DFT results

formula, symmetry, theory, result
Ta₂Hf₃Mn₂O₁₃, C2/m, DFT-PBE, unit cell volume 557.2 Å³; number of atoms in the cell 40; volume per atom 13.93 Å³
Zn₂ScSe₃F, P6̄m2, PET-OMAD-S (machine-learned potential), unit cell volume (7 atoms) 120.0 Å³
MoHfTiC₃, Imm2, mBEEF, unit cell volume (12 atoms) 128.8 Å³
SnScO₂, R3̄m, DFT (LDA), unit cell volume (hexagonal axes) 172.4 Å³; number of formula units Z 3